First-principles data

## tantalum tungsten niobium carbide Ta2WNbC4 (#65)
optB88-vdW results
formation energy per atom: -0.5 eV atom⁻¹